{"compound": "SrCa3Ru4O12", "space_group": "Pm", "method": "DFT (r2SCAN)", "cell volume (20 atoms) [Å³]": 231.2}
{"compound": "K2MoTeF5", "space_group": "P-1", "method": "r²SCAN+U", "unit cell volume [Å³]": 369.5, "number of formula units Z": 2}
{"compound": "NbMo3", "space_group": "R-3m", "method": "DFT-PBEsol", "unit cell volume (hexagonal axes) [Å³]": 189.0, "number of atoms in the cell": 12, "volume per atom [Å³]": 15.75}
{"compound": "Ru4NiAl5", "space_group": "P4/mmm", "method": "optB88-vdW", "unit cell volume [Å³]": 132.6, "number of formula units Z": 1}
{"compound": "Ga2BN2P", "space_group": "Imm2", "method": "PET-MAD-S 1.6+D3(BJ) (machine-learned potential)", "unit cell volume (12 atoms) [Å³]": 137.3}
{"compound": "BaZn2Al", "space_group": "R-3m", "method": "PET-MAD-S 1.6 (machine-learned potential)", "volume of the unit cell (hexagonal axes, 12 atoms) [Å³]": 302.5}
{"compound": "Zn4SeO3", "space_group": "P-43m", "method": "DFT-PBEsol", "volume of the conventional unit cell (8 atoms) [Å³]": 112.2}
{"compound": "Ga2AlN3", "space_group": "Cc", "method": "PET-MAD-S 1.6 (machine-learned potential)", "unit cell volume (24 atoms) [Å³]": 265.3}